DFT results

Crystal; Symmetry; Theory; Remark; Result
Hf₆CN₂; P3̄1m, #162; PET-OMAD-S (machine-learned potential); -; "unit-cell volume (9 atoms) 139.0 Å³; volume per atom 15.45 Å³"
MgCu₂SiSeTe₃; Cm, #8; PET-MAD-S 1.6 (machine-learned potential); -; cell volume V (Z = 2) 419.5 Å³
Ru₇Rh; P6̄m2, #187; DFT-PBEsol; -; volume of the conventional unit cell (8 atoms) 106.7 Å³
Sr₃Al₂SbO₉; P3̄m1, #164; DFT-r2SCAN; -; "cell volume V 172.7 Å³; number of formula units Z 1"
RbHgNO₃Cl₂; P6₃/mmc, #194; SG4; doubtful: it relaxed to a cell whose proportions differ from the given one's by over 8%; "unit cell volume 352.2 Å³; number of formula units Z 2"
Cu₄Al₃GaSe₂Te₆; P1, #1; DFT-r2SCAN; -; unit cell volume (16 atoms) 415.6 Å³
pyrochlore indium digermanate; -; r2SCAN+rVV10; -; "unit cell volume 917.0 Å³; number of formula units Z 8"
In2PAs; R-3m; SCAN+rVV10; -; "unit cell volume (hexagonal axes) 645.6 Å³; number of atoms in the cell 24; volume per atom 26.90 Å³"